First-principles data

formula  symmetry  case  functional  result
Sc4RhIr3  #139  -  DFT (r2SCAN)  G 72.2 GPa; Young modulus 190 GPa; ν 0.32; D_calc 10.8 g/cm³; bulk modulus B 173 GPa; universal anisotropy index (5G_V/G_R + K_V/K_R − 6) 0.09
VFeSb  #194  [1-100] axis strained uniaxially by -1.5%  WC  density of states within about 0.2 eV of the Fermi energy 1.425 states/eV per atom
In2Ta3Se6  #187  -  rev-vdW-DF2  D_calc 8.31 g/cm³; energy relative to the most stable decomposition products 11 meV/atom; electronic DOS g(E_F) 0.33 per eV per atom
layered perovskite Sr2Nb2O7  #36  -  SevenNet-0 (machine-learned potential)  lowest Γ-point phonon frequency excluding acoustic modes (imaginary reported as negative) 39.59 1/cm
Ce3Pt5Si  #74  -  DFT (r2SCAN)  μ_0M 0.16 T; spin polarization at E_F 59 %
Y3In5O12  #230  -  DFT (r2SCAN)  electron DOS effective mass 0.31 m₀; N_C (300 K) 4.4e+18 cm^-3; energy of the next conduction band above the lowest one 1.92 eV; effective mass (holes) 4.8 m₀; hole DOS effective mass 10 m₀; valence band effective density of states N_v at 300 K 8.4e+20 cm^-3
GdCu4Au  #216  (210)-oriented surface  DFT (r2SCAN)  surface energy 1.60 J/m²
Sr2CoTaO6  #225  -  r2SCAN+U  EFG V_zz (Sr) 0.00 ×10²¹ V/m²; EFG V_zz (Co) 0.00 ×10²¹ V/m²; EFG V_zz (Ta) 0.00 ×10²¹ V/m²; EFG V_zz (O) 6.45 ×10²¹ V/m²; O-site field-gradient asymmetry parameter 0.00; magnitude of the O quadrupole coupling constant 3.99 MHz